Q: What does r2SCAN give for Zn3BeTe4 (P-43m)?
A: The conventional cell volume is 216.3 Å³ and the number of formula units Z is 1.

Q: What does PBE give for tetragonal Al4 Bi1 Sb3 (P4̄m2, tetragonal)?
A: The conventional cell volume is 247.7 Å³ and the number of atoms in the cell is 8.

Q: What does LAK give for CdHgTe2 (P4/mmm)?
A: The conventional cell volume is 123.0 Å³ and the number of atoms in the cell is 4.

Task: estimate the r2SCAN result for Sr2CaPd9 (R-3m).
Answer: conventional cell volume (hexagonal axes) 684.7 Å³, number of formula units Z 3 and volume per atom 19.02 Å³

Task: estimate the PBEsol result for Mg3ZnO4 (P-6m2).
Answer: conventional cell volume 88.97 Å³ and number of atoms in the cell 8

Q: What does PET-OMAD-S (machine-learned potential) give for cubic Ag1 Au1 Y2 (Fm3̄m, cubic)?
A: The conventional cell volume is 360.6 Å³, the number of formula units Z is 4 and the volume per atom is 22.54 Å³.

Q: What does r²SCAN+U give for orthorhombic O16 V10 Zr1 (C222, orthorhombic)?
A: The conventional cell volume (54 atoms) is 617.2 Å³ and the volume per atom is 11.43 Å³.

Q: What does PBEsol give for rhombohedral Cr2 Hf1 N5 Ti2 (R3m, rhombohedral)?
A: The conventional cell volume (hexagonal axes) is 281.0 Å³ and the number of formula units Z is 3.

Task: estimate the PBEsol+U result for Cd4SeTe3 (R3m).
Answer: conventional cell volume (hexagonal axes) 786.8 Å³ and number of atoms in the cell 24

Q: What does GFN1-xTB (tight binding) give for NaCl-type GaAs?
A: The conventional cell volume (Z = 4) is 157.4 Å³ and the volume per atom is 19.68 Å³.

Task: estimate the SCAN+rVV10 result for YPdCu2 (Fm-3m).
Answer: conventional cell volume 257.3 Å³, number of formula units Z 4 and volume per atom 16.08 Å³

Q: What does MACE-MPA-0 (machine-learned potential) give for HT-clinoenstatite MgSiO₃?
A: The conventional cell volume (Z = 8) is 447.3 Å³.

Task: estimate the PBE result for orthorhombic C4 Nb1 Ta3 (Pmm2, orthorhombic).
Answer: conventional cell volume 92.92 Å³ and number of formula units Z 1

Task: estimate the r2SCAN result for monoclinic Ca1 O4 Rh2 (P2/m, monoclinic).
Answer: conventional cell volume (Z = 1) 85.40 Å³

Q: What does r2SCAN give for rhombohedral S1 Sc1 (R3m, rhombohedral)?
A: The conventional cell volume (hexagonal axes) is 214.3 Å³ and the number of formula units Z is 6.

Task: estimate the PET-OMat-S (machine-learned potential) result for rhombohedral Cu3 Pd3 Sn2 (R3m, rhombohedral).
Answer: conventional cell volume (hexagonal axes) 373.8 Å³, number of atoms in the cell 24 and volume per atom 15.58 Å³

Task: estimate the r²SCAN+D3(BJ) result for monoclinic Pt2 S4 Se1 Sn2 Te3 (Cm, monoclinic).
Answer: conventional cell volume 601.5 Å³ and number of formula units Z 2

Task: estimate the optB88-vdW result for monoclinic C₅H₇N₃O₃ (P2₁/c, monoclinic).
Answer: conventional cell volume 636.8 Å³ and number of formula units Z 4

Task: estimate the HISS+SOC result for monoclinic I1 La1 N2 Th1 (P2₁/m, monoclinic).
Answer: conventional cell volume (10 atoms) 259.0 Å³

Q: What does SevenNet-0 (machine-learned potential) give for rhombohedral F1 N1 Th1 (R3̄m, rhombohedral)?
A: The conventional cell volume (hexagonal axes, Z = 6) is 284.7 Å³.

Q: What does PBE give for hexagonal TaSi₂?
A: The conventional cell volume (Z = 3) is 131.9 Å³.

Task: estimate the r2SCAN result for rhombohedral Al2 B2 O7 Ra1 (R32, rhombohedral).
Answer: conventional cell volume (hexagonal axes) 551.2 Å³, number of atoms in the cell 36 and volume per atom 15.31 Å³

Task: estimate the LAK result for cubic C4 Hf3 V1 (Pm3̄m, cubic).
Answer: conventional cell volume (8 atoms) 95.06 Å³

Task: estimate the PBEsol result for TiTaRu2 (P4/mmm).
Answer: conventional cell volume (4 atoms) 59.15 Å³ and volume per atom 14.79 Å³

Task: estimate the LDA result for tetragonal Ag2 Si2 Sr1 (I4/mmm, tetragonal).
Answer: conventional cell volume 189.2 Å³, number of atoms in the cell 10 and volume per atom 18.92 Å³

Task: estimate the SevenNet-0 (machine-learned potential) result for monoclinic Ge1 In2 O7 Si1 (Cm, monoclinic).
Answer: conventional cell volume (22 atoms) 284.5 Å³

Q: What does r²SCAN+rVV10 give for tetragonal Mg4 N2 Na2 P4 S1 Sr1 Th2 (I4/mmm, tetragonal)?
A: The conventional cell volume (Z = 2) is 663.4 Å³.

Task: estimate the PBEsol result for tetragonal Ge (I4/mmm, tetragonal).
Answer: conventional cell volume (8 atoms) 193.3 Å³ and volume per atom 24.17 Å³

Task: estimate the HSE06 result for AgAlSe2 (P-4m2).
Answer: conventional cell volume (Z = 1) 98.75 Å³

Q: What does r2SCAN give for PdAu2Ga3 (P-3m1)?
A: The conventional cell volume (Z = 1) is 99.54 Å³.

Task: estimate the PET-OMat-S (machine-learned potential) result for Cr3Fe3Ir2N2 (Fmmm).
Answer: conventional cell volume (Z = 4) 444.2 Å³ and volume per atom 11.11 Å³

Task: estimate the r2SCAN result for orthorhombic Ag5 Ga3 (Pmm2, orthorhombic).
Answer: conventional cell volume (8 atoms) 136.2 Å³ and volume per atom 17.02 Å³